We ran r2SCAN on orthorhombic LiTiO2 (Pmc2_1) and found that its maximum on-site magnetic moment is 0.65 μ_B, its spontaneous magnetization is 0.16 T, its absolute DOS spin polarization at EF is 52 % and its magnetic energy difference ΔE = E_other − EFM (lowest-energy other order) is -22 meV per magnetic atom.
We ran r2SCAN on FeNi4 (I4/m) and found that its maximum on-site magnetic moment is 3.09 μ_B, its spontaneous magnetization is 1.26 T, its absolute DOS spin polarization at EF is 72 % and its magnetic energy difference ΔE = E_other − EFM (lowest-energy other order) is 70 meV per magnetic atom. Experiment gives Ni0.8Fe0.2 (alloy, Fm-3m) a saturation magnetisation of 1 T (Brillouin light scattering).
When orthorhombic Ca2Co2GeN (Immm) is calculated with r2SCAN, the maximum on-site magnetic moment is 1.00 μ_B, the spontaneous magnetization is 0.00 T, the absolute DOS spin polarization at EF is 0.00 % and the magnetic energy difference ΔE = E_other − EFM (lowest-energy other order) is -32 meV per magnetic atom.
When cubic Cd24Be7GaSe32 (P-43m) is calculated with r2SCAN+rVV10 (remark: the magnetic order is undecided), the maximum on-site magnetic moment is 0.06 μ_B, the spontaneous magnetization is 0.00 T and the absolute DOS spin polarization at EF is 23 %.